DFT results

According to r²SCAN, CsCl-type DyMg has a unit cell volume of 54.40 Å³ and a number of formula units Z of 1.
At the GGA-PBEsol level, BaCaTi2O6 (P4/mmm) shows a unit cell volume (10 atoms) of 119.8 Å³.